Simulation summary

V2Fe [P-3m1, No. 164] was studied in DFT-r2SCAN (remark: metallic, and in good metals electrons carry most of the heat), where its bulk/shear modulus ratio equals 1.46, its compressional wave velocity equals 5.70 km/s, its transverse elastic wave velocity vt equals 3.41 km/s, its mean sound velocity vm equals 3.78 km/s, its Debye temperature equals 482 K and its minimum phonon thermal conductivity equals 1.3 W/(m·K). Within r2SCAN+rVV10, CuPO3F·2H2O [P2_1/c, No. 14] is found to have a bulk/shear modulus ratio of 2.08, a compressional wave velocity of 4.51 km/s, a transverse elastic wave velocity vt of 2.44 km/s, a mean sound velocity vm of 2.73 km/s, a Debye temperature of 377 K and a minimum phonon thermal conductivity of 1.1 W/(m·K). ScPtZnAl [F-43m, No. 216] was studied in DFT-r2SCAN (remark: metallic, and in good metals electrons carry most of the heat), where its bulk/shear modulus ratio equals 3.49, its compressional wave velocity equals 4.62 km/s, its transverse elastic wave velocity vt equals 2.11 km/s, its mean sound velocity vm equals 2.37 km/s, its Debye temperature equals 281 K and its minimum phonon thermal conductivity equals 0.78 W/(m·K). Within DFT-r2SCAN, AgPdIO6 [P-31c] is found to have a bulk/shear modulus ratio of 2.82, a compressional wave velocity of 4.64 km/s, a transverse elastic wave velocity vt of 2.28 km/s, a mean sound velocity vm of 2.56 km/s, a Debye temperature of 324 K and a minimum phonon thermal conductivity of 0.93 W/(m·K). Within r2SCAN+rVV10, sodium tetrachlorogallate (NaGaCl4) [P2_12_12_1, No. 19] is found to have a bulk/shear modulus ratio of 2.04, a compressional wave velocity of 3.25 km/s, a transverse elastic wave velocity vt of 1.77 km/s, a mean sound velocity vm of 1.97 km/s, a Debye temperature of 201 K and a minimum phonon thermal conductivity of 0.44 W/(m·K). Within DFT-r2SCAN, Sc5RuCu4 [P4/mmm, No. 123] (remark: metallic, and in good metals electrons carry most of the heat) is found to have a bulk/shear modulus ratio of 2.22, a compressional wave velocity of 5.40 km/s, a transverse elastic wave velocity vt of 2.87 km/s, a mean sound velocity vm of 3.21 km/s, a Debye temperature of 372 K and a minimum phonon thermal conductivity of 0.94 W/(m·K). Sr2AlO4 [I4/mmm, No. 139] was studied in DFT-r2SCAN (remark: metallic, and in good metals electrons carry most of the heat), where its bulk/shear modulus ratio equals 1.96, its compressional wave velocity equals 6.55 km/s, its transverse elastic wave velocity vt equals 3.61 km/s, its mean sound velocity vm equals 4.02 km/s, its Debye temperature equals 511 K and its minimum phonon thermal conductivity equals 1.4 W/(m·K). Within DFT-r2SCAN, Ca2(BO3)Cl [P21/c] is found to have a bulk/shear modulus ratio of 2.08, a compressional wave velocity of 6.38 km/s, a transverse elastic wave velocity vt of 3.46 km/s, a mean sound velocity vm of 3.86 km/s, a Debye temperature of 467 K and a minimum phonon thermal conductivity of 1.2 W/(m·K). Within DFT-r2SCAN, ScHfCoIr [F-43m, No. 216] (remark: metallic, and in good metals electrons carry most of the heat) is found to have a bulk/shear modulus ratio of 2.04, a compressional wave velocity of 4.79 km/s, a transverse elastic wave velocity vt of 2.61 km/s, a mean sound velocity vm of 2.91 km/s, a Debye temperature of 341 K and a minimum phonon thermal conductivity of 0.86 W/(m·K). Within r2SCAN+rVV10, TbAgTe2 [P-42_1m, No. 113] is found to have a bulk/shear modulus ratio of 2.03, a compressional wave velocity of 3.26 km/s, a transverse elastic wave velocity vt of 1.78 km/s, a mean sound velocity vm of 1.98 km/s, a Debye temperature of 191 K and a minimum phonon thermal conductivity of 0.40 W/(m·K). MgPd2Al2 [P4/mbm, No. 127] was studied in DFT-r2SCAN (remark: metallic, and in good metals electrons carry most of the heat), where its bulk/shear modulus ratio equals 2.34, its compressional wave velocity equals 5.72 km/s, its transverse elastic wave velocity vt equals 2.99 km/s, its mean sound velocity vm equals 3.34 km/s, its Debye temperature equals 397 K and its minimum phonon thermal conductivity equals 1.0 W/(m·K). Within DFT-r2SCAN, Sc8HfZr2 [C2/m, No. 12] (remark: metallic, and in good metals electrons carry most of the heat) is found to have a bulk/shear modulus ratio of 2.02, a compressional wave velocity of 4.66 km/s, a transverse elastic wave velocity vt of 2.55 km/s, a mean sound velocity vm of 2.84 km/s, a Debye temperature of 292 K and a minimum phonon thermal conductivity of 0.65 W/(m·K). Within DFT-r2SCAN, Y2CoRhB2N2 [P-4m2] (remark: metallic, and in good metals electrons carry most of the heat) is found to have a bulk/shear modulus ratio of 1.91, a compressional wave velocity of 7.17 km/s, a transverse elastic wave velocity vt of 3.98 km/s, a mean sound velocity vm of 4.44 km/s, a Debye temperature of 578 K and a minimum phonon thermal conductivity of 1.6 W/(m·K). Within DFT-r2SCAN, YMg2Ni2 [I4/mmm, No. 139] (remark: metallic, and in good metals electrons carry most of the heat) is found to have a bulk/shear modulus ratio of 3.53, a compressional wave velocity of 4.78 km/s, a transverse elastic wave velocity vt of 2.17 km/s, a mean sound velocity vm of 2.44 km/s, a Debye temperature of 276 K and a minimum phonon thermal conductivity of 0.73 W/(m·K). Within r2SCAN+U, cobalt(II) hexafluorosilicate (CoSiF6) [R-3, No. 148] is found to have a bulk/shear modulus ratio of 1.01, a compressional wave velocity of 4.89 km/s, a transverse elastic wave velocity vt of 3.19 km/s, a mean sound velocity vm of 3.50 km/s, a Debye temperature of 467 K and a minimum phonon thermal conductivity of 1.3 W/(m·K). Within r2SCAN+U, CaZn3V4O12 [P-1, No. 2] is found to have a bulk/shear modulus ratio of 2.10, a compressional wave velocity of 8.22 km/s, a transverse elastic wave velocity vt of 4.44 km/s, a mean sound velocity vm of 4.95 km/s, a Debye temperature of 686 K and a minimum phonon thermal conductivity of 2.1 W/(m·K).